compound	space group	case	functional	remark	highest zone-center phonon [cm-1]
MnCaOSe	Cmc21, No. 36	-	r²SCAN	without LO-TO splitting	528
RuScBa2O6	R-3m, No. 166	cell parameters taken from Ba2LaRuO6	GGA-PBEsol	without LO-TO splitting	598
SnP2S6	R3, No. 146	-	r2SCAN+rVV10	without LO-TO splitting	565
CdZn3Be2Se2Te4	C2, No. 5	-1% uniaxial deformation along [100]	PET-OMat-S (machine-learned potential)	without LO-TO splitting	454
MnCuRbTe2	I-4m2, No. 119	-	r2SCAN+rVV10	without LO-TO splitting	211
tetragonal diiron boride	I4/mcm, No. 140	at a pressure of 4 GPa	GGA-PBEsol	without LO-TO splitting	598
Al3InP2Sb2	R3m, No. 160	-	HSE	without LO-TO splitting	436
InLaTeSe	R3m, No. 160	-	SevenNet-0 (machine-learned potential)	without LO-TO splitting	132
ordered Be2Zr0.5Ti0.5	Immm, No. 71	(001) in-plane biaxial strain of +1%	GGA-PBEsol	without LO-TO splitting	637
TaSi	Cmcm	-	r²SCAN	without LO-TO splitting	468
InZnTiHf	P4mm, No. 99	(001) in-plane biaxial strain of +1.2%	HSE	without LO-TO splitting	219
Mg2CaNSb	P4/mmm, No. 123	-	GGA-PBEsol	without LO-TO splitting	407
RuHfGe	P-62m, No. 189	-	r²SCAN	has imaginary modes; without LO-TO splitting	286
Ir6Ta7B8	P6/m, No. 175	-	r²SCAN	has imaginary modes; without LO-TO splitting	709
In3GaN2As2	Cm	+0.5% biaxial strain in the (010) plane	GGA-PBEsol	without LO-TO splitting	523
AlGa2P2As	Imm2, No. 44	(010) in-plane biaxial strain of +3%	r²SCAN	without LO-TO splitting	418
MgSr2AsP	Cmc21, No. 36	-	r2SCAN+rVV10	without LO-TO splitting	321
Sn3Si2Ge	Imm2, No. 44	(001) in-plane biaxial strain of -1.5%	PET-OMat-S+D3(BJ) (machine-learned potential)	without LO-TO splitting	389
antiperovskite PtCr3N	-	-	MACE-MPA-0 (machine-learned potential)	not the ground state; without LO-TO splitting	390
LiSiNO	R3m, No. 160	-	GGA-PBEsol	without LO-TO splitting	1020
Ag4AuCu	C2/m, No. 12	-	EAM (force field)	without LO-TO splitting	186
ZnAg2GeTe4	I-4, No. 82	-	r2SCAN+rVV10	without LO-TO splitting	218
ordered K0.5Li1.5S	R-3m, No. 166	-	vdW-DF-C09	without LO-TO splitting	483
LaHfSbO6	P312	-	r²SCAN	without LO-TO splitting	660